Simulation summary

At the HSE06+D3(BJ) level, a neutral F interstitial in VB2F8 [C2/m] (33-atom cell) (remark: doubtful) shows a theoretical maximum bandgap in the neighbourhood of the Fermi energy of 2.256 eV.
At the DFT-PBEsol level, Cs replacing K in cubic potassium hydride [Fm-3m] (1 in every 16 substituted) shows a theoretical maximum bandgap in the neighbourhood of the Fermi energy of 2.963 eV and a theoretical energy gap between occupied and unoccupied states of 2.963 eV.
At the DD-RSH-CAM level, Co substituting for Se in β-GaSe [P63/mmc] (1 in 16) (remark: doubtful: the moment doesn't fit the electron count, so bands are partly filled on this k-mesh) shows a theoretical maximum bandgap in the neighbourhood of the Fermi energy of 0.469 eV, a theoretical energy gap between occupied and unoccupied states of 0.000 eV, a net μ_spin per cell of 1.5 μB and a largest local spin magnetic moment μ_spin of 2.004 μB. When undoped GaSe (hexagonal, P63/mmc) is measured, the band gap is 2.09 eV.
According to TM, baddeleyite-type titania [P21/c] has a theoretical maximum bandgap in the neighbourhood of the Fermi energy of 2.426 eV and a theoretical energy gap between occupied and unoccupied states of 2.426 eV. In experiments on TiO2 (TiO2(B)), the band gap is 3.0 eV (n-type).